Simulation summary

DFT-HSE06 run on CoNiCu₆ (Cmmm) finished: total magnetic moment per atom = 0.35 Bohr magnetons per atom
r2SCAN+rVV10 run on C₃Sb₅As (Cmm2) finished: total magnetic moment per atom = 0.00 Bohr magnetons per atom